{"formula": "ThPt3", "sg": "Pm-3m, no. 221", "xc": "DFT-r2SCAN", "mean atomic volume [Å³ per atom]": 18.8}
{"formula": "YMnBr", "sg": "P-3m1, no. 164", "case": "double counting: following, kelvin: 600", "xc": "PBEsol+DMFT at 600 K, paramagnetic", "DMFT gap in the paramagnetic phase [eV]": 0.0, "effective mass enhancement from dynamical mean-field theory": 1.4, "linear specific-heat coefficient γ (DMFT, per f.u.) [mJ/(mol K²)]": 4.8, "largest long-lived local moment along one axis in paramagnetic DMFT [μB]": 0.4, "maximum DMFT instantaneous local moment √⟨m_z²⟩ [μB]": 2.16}
{"formula": "Pb2SnZrO6", "sg": "P4/mmm, no. 123", "xc": "rSCAN", "CBM effective mass [m_0]": 0.30}
{"formula": "Rb2Po2O5", "sg": "Pba2, no. 32", "xc": "PBE0", "formation energy from the elements [eV per atom]": -1.21}